S₃SeTaW (R3m) was studied in r²SCAN+D3(BJ), where its density of states within about 0.2 eV of the Fermi energy equals 0.408 states/eV per atom.

AuBaMgSi₂ (I-4m2) was studied in DFT (r2SCAN), where its density of states within about 0.2 eV of the Fermi energy equals 0.276 states/eV per atom, its Hill shear modulus equals 48.00 GPa, its Young's modulus (Voigt–Reuss–Hill average) equals 117.0 GPa, its elastic stiffness coefficient c11 equals 121.2 GPa, its elastic stiffness coefficient c12 equals 38.57 GPa and its elastic stiffness coefficient c13 equals 44.17 GPa.

Within DFT (LDA), trigonal Ge₂Sb₂Te₅ ([1-100]–[0001] shear strain: +1.5%) (remark: doubtful: the k-mesh, or the interpolation on it, may be too coarse) is found to have a density of states within about 0.2 eV of the Fermi energy of 0.115 states/eV per atom.

SrIrO3 (Imma) was studied in AM05, where its density of states within about 0.2 eV of the Fermi energy equals 0.739 states/eV per atom.